## Mn8Ir9Au5Al4 (space group Amm2)
DFT-r2SCAN results
magnetic moment: 0.04 μB per formula unit

## NbFeAs (space group P-62m)
MS1 results
remark: not the ground state; doubtful: it relaxed to a cell whose proportions differ from the given one's by over 8%
magnetic moment: 2.05 μB per formula unit

## TiBiRu2O6 (space group R3)
DFT-PBEsol results
remark: another spin order may be lower
magnetic moment: 0.98 μB per formula unit

## Bi$_{2}$FeO$_{6}$ (space group P4$_{2}$/mnm, tetragonal)
r²SCAN+rVV10 results
magnetic moment: 0.00 μB per formula unit

## InTe$_{3}$ (space group P-3m1, trigonal)
r²SCAN+rVV10 results
magnetic moment: 0.00 μB per formula unit

## Na$_{4}$CuCrF$_{8}$ (space group P4/mmm, tetragonal)
PBE+U results
remark: another spin order may be lower
magnetic moment: 4.49 μB per formula unit

## B27 iron monoboride
optB88-vdW results
magnetic moment: 1.2 μB per formula unit

## Sr$_{2}$AtBrF$_{2}$ (space group P4mm, tetragonal)
r²SCAN+rVV10 results
magnetic moment: 0.00 μB per formula unit

## CsIr4Si4 (space group Cmmm)
DFT-r2SCAN results
magnetic moment: 0.00 μB per formula unit

## Li$_{3}$BaCd$_{2}$P$_{3}$ (space group R3m, rhombohedral)
r²SCAN+rVV10 results
magnetic moment: 0.00 μB per formula unit

## Ca$_{2}$Y$_{3}$Co$_{5}$C$_{5}$ (space group Pmmm, orthorhombic)
DFT-r2SCAN results
magnetic moment: 0.00 μB per formula unit

## Hf$_{5}$TiTe$_{4}$ (space group Cmmm, orthorhombic)
r²SCAN+D4 results
magnetic moment: 0.00 μB per formula unit

## SrYScTe$_{4}$ (space group Pnma, orthorhombic)
DFT-HSE06 results
magnetic moment: 0.00 μB per formula unit

## Sc6GeTe5 (space group C2/m)
r²SCAN+rVV10 results
magnetic moment: 0.00 μB per formula unit

## HfAl$_{2}$Ge$_{2}$ (space group P-3m1, trigonal)
DFT-r2SCAN results
magnetic moment: 0.00 μB per formula unit

## Cs₂ThF₆ (space group P3̄m1)
DFT-r2SCAN results
magnetic moment: 0.00 μB per formula unit

## RbSbAsF$_{7}$ (space group P-1, triclinic)
r²SCAN+D3 results
magnetic moment: 0.00 μB per formula unit

## Ta$_{7}$Re$_{3}$Au (space group I4mm, tetragonal)
DFT-r2SCAN results
magnetic moment: 0.00 μB per formula unit

## Mn3Pb (space group Fm-3m)
PBEsol+SOC results
remark: not the ground state
magnetic moment: 10.77 μB per formula unit

## CaMg$_{4}$Sb$_{2}$Te$_{2}$ (space group R-3m, rhombohedral)
optB86b-vdW results
magnetic moment: 0.00 μB per formula unit

## NaMgZn2InS5 (space group P21/m)
DFT-r2SCAN results
magnetic moment: 0.00 μB per formula unit

## CdGa$_{4}$Sb$_{4}$Se (space group R3m, rhombohedral)
r²SCAN+rVV10 results
magnetic moment: 0.00 μB per formula unit

## VSnO4 (space group Cmmm)
LAK results
magnetic moment: 1.00 μB per formula unit

## RbCaU₂Se₄ (space group R3̄m)
DFT-PBE results
magnetic moment: 6.22 μB per formula unit